Rb2CuNiCl6 (I4/mmm) by r²SCAN+rVV10 → total magnetic moment 0.00 μB/formula unit
monoclinic TiSe₂O₆ (P2₁/c) by r2SCAN meta-GGA → net magnetic moment 0.00 μB per formula unit
orthorhombic AlAg₂BS₄ (P222₁) by r2SCAN meta-GGA → net magnetic moment 0.00 μB/formula unit
tetragonal Pt₂Ge (I4/mmm) by r2SCAN meta-GGA → magnetic moment 0.00 μB/formula unit
tetragonal Ga₄Au₃Ba (P4/mmm) by r2SCAN meta-GGA → magnetic moment per formula unit 0.00 μB
monoclinic Ni₅Lu₂B₄ (C2/m) by r2SCAN meta-GGA → net magnetic moment per f.u. 0.00 Bohr magnetons
orthorhombic Rb₂B₉C₂N₇ (Cmcm) by r2SCAN meta-GGA → magnetic moment 0.00 μB/formula unit
trigonal Os₂MgO₆ (P321) by HSE06 hybrid DFT → magnetic moment 0.00 μB per formula unit